formula & symmetry & functional & width of the hyperbolic region [eV] & avg. Im ε$_{inter}$ for λ from 800 to 2500 nm \\
\hline
Bi$_2$Te & I4$_1$/amd & r2SCAN+rVV10 & 0.00 & 38 \\
Sn5Sb4Te & Immm & r2SCAN+rVV10 & 0.00 & 40 \\
Mo$_5$V$_6$Si & Immm & r2SCAN & 0.00 & 66 \\